DFT results

r²SCAN gives K₃Cs₁₁ (Immm) a Bader partial charge averaged over Cs sites of 0.19 e and a Bader partial charge averaged over K sites of -0.70 e. HSE06 + SOC gives electrons in TlC6OF5 (P-1) a Seebeck coefficient S at T = 600 K and doping concentration 1e+18 cm⁻³ of -540 uV/K, a Seebeck coefficient S at T = 600 K and doping concentration 1e+19 cm⁻³ of -343 uV/K, a Seebeck coefficient S at T = 600 K and doping concentration 1e+20 cm⁻³ of -160 uV/K and a Seebeck coefficient S at T = 600 K and doping concentration 1e+21 cm⁻³ of -47 uV/K.